Simulation summary

We ran DFT-PBEsol on FeAuSb<sub>4</sub> in P2/m, No. 10 and found that its volume is 22.4 Å³ per atom.